DFT results

Cu3GeSe4 (I-42m) / r2SCAN meta-GGA / cell volume: 337.1 Å³ / number of atoms in the cell: 16
RbTaO3 (R-3) / DFT (PBEsol) / cell volume (hexagonal axes): 482.9 Å³ / number of formula units Z: 6 / volume per atom: 16.10 Å³